{"compound": "AlGaSe3", "space_group": "Cc", "method": "hybrid DFT (HSE06)", "unit cell volume [Å³]": 564.2, "number of atoms in the cell": 20}